First-principles data

Calculations on NbPd5Si [Cmmm] with r2SCAN yield a unit cell volume of 213.9 Å³, a number of atoms in the cell of 14 and a volume per atom of 15.28 Å³.
Calculations on La4As2Cl3 [P-3m1] with r2SCAN+rVV10 yield a unit cell volume (Z = 1) of 257.3 Å³.
With r2SCAN, we obtain for BFeMn [Fddd] a unit cell volume of 456.0 Å³ and a number of atoms in the cell of 48.
Calculations on ZrCu [P-6m2] with LDA yield a unit cell volume of 32.72 Å³ and a number of atoms in the cell of 2.
Calculations on IrS₄Y₅ [I4/mmm] with r2SCAN yield a unit cell volume (Z = 2) of 436.4 Å³.
Calculations on CoCu2Al3 [Fmm2] with PBE yield a unit cell volume (Z = 4) of 333.3 Å³.
With PBEsol, we obtain for HfN₂Ti [I4₁/amd] a unit cell volume of 166.8 Å³ and a number of formula units Z of 4.
With PBEsol, we obtain for LiRbS₂Zn [C2/c] a unit cell volume of 435.1 Å³ and a number of atoms in the cell of 20.
With r2SCAN, we obtain for Ca₉N₂Sb₂Si [P3̄m1] a unit cell volume of 346.1 Å³ and a number of formula units Z of 1.
Calculations on Tl2AsPF8 [C2] with PBEsol yield a unit cell volume of 446.9 Å³, a number of atoms in the cell of 24 and a volume per atom of 18.62 Å³.
With PBE, we obtain for Co₆Ge₄Sn₂V [P6/mmm] a unit cell volume of 182.1 Å³ and a number of atoms in the cell of 13.
With r2SCAN+rVV10, we obtain for CH4N4O2 [Fdd2] a unit cell volume (176 atoms) of 1470 Å³.
Calculations on AlGaHfTi [Pmmm] with rMS-RPBEl yield a unit cell volume of 68.78 Å³ and a number of atoms in the cell of 4.
With r2SCAN+D3(BJ), we obtain for Hf3TaSe6Te2 [P2/m] a unit cell volume (Z = 1) of 309.1 Å³.
Calculations on N₂TaTi₃ [Imm2] with PBEsol yield a unit cell volume of 150.6 Å³, a number of atoms in the cell of 12 and a volume per atom of 12.55 Å³.
With vdW-DF-cx, we obtain for BH₄LiO₄ [C2] a unit cell volume (Z = 2) of 157.6 Å³.
With PBEsol, we obtain for In₅N₆Sc [P31m] a unit cell volume of 183.0 Å³, a number of formula units Z of 1 and a volume per atom of 15.25 Å³.
Calculations on Cu₂Li₂O₉S₂ [P4₂] with r2SCAN yield a unit cell volume (Z = 2) of 350.4 Å³.
Calculations on AgGaSSe [Cc] with r2SCAN yield a unit cell volume (Z = 4) of 369.6 Å³.
Calculations on Ge₂O₈SiSn [P1] with SevenNet-l3i5 (machine-learned potential) yield a unit cell volume (12 atoms) of 227.0 Å³ and a volume per atom of 18.92 Å³.
Calculations on Ca₂Sb₂SeSr₂ [I4/mmm] with PBEsol yield a unit cell volume (14 atoms) of 470.8 Å³.
With HISS, we obtain for KSbS2 [P-3m1] a unit cell volume of 103.9 Å³ and a number of atoms in the cell of 4.
With r2SCAN, we obtain for chalcopyrite AgGaTe₂ a unit cell volume of 490.3 Å³ and a number of atoms in the cell of 16.
With r2SCAN+rVV10, we obtain for SrCaI4 [P2/m] a unit cell volume of 257.9 Å³ and a number of formula units Z of 1.